Task: estimate the PBEsol result for InNi$_{6}$Sn (P-6m2).
Answer: wavenumber of the lowest-lying optical phonon at the Brillouin zone centre (negative if imaginary) 95.97 cm⁻¹, e-ph resistivity at 300 K (I ∥ ab) 21.46 μΩ·cm, ρ$_{c}$ (phonon-limited, 300 K) 11.33 μΩ·cm, λ$_{ep}$ 0.118 and mean free path of electrons at 300 K 14.84 nm